DFT results

Rh₃Ta₄ (P6/mmm, no. 191), Oᵢ×, 28-atom cell, Ta-rich
functional: DFT-PBEsol
defect formation energy: -2.66 eV

ZnCuAgGeTe₄ (I4̄, no. 82), V_Ag×, Ag-rich
functional: r2SCAN+rVV10
defect formation energy: 0.22 eV

Mg3WPt12 (P4/mmm), neutral Pt vacancy (site 5 of 5), 32-atom cell, from the pure elements
functional: DFT-PBEsol
defect formation energy: 1.85 eV

dibarium trisilicate (Ba₂Si₃O₈) (P2₁/c, no. 14), V_Ba×, site 4e at 0.08 0.23 0.11, Ba-rich
functional: DFT-r2SCAN
defect formation energy: 11.14 eV

Al₅Ga₂P₅As₂ (Cm, no. 8), As_Al× (site 2 of 5), 28-atom cell, from the pure elements
functional: DFT-HSE06
remark: doubtful: it includes the strain energy of another functional's geometry
defect formation energy: 3.23 eV

Fe₄Nb₅Si₄ (I4/m, no. 87), Nb_Fe×, 26-atom cell, from the pure elements
functional: SevenNet-0 (machine-learned potential)
defect formation energy: 0.84 eV

HoNiSi (Pnma), neutral Ni vacancy, Ni-rich
functional: DFT-r2SCAN
defect formation energy: 1.77 eV

Y2Mn2O7 (Fd-3m), neutral O vacancy, O-rich
functional: DFT-HSE06
defect formation energy: 1.93 eV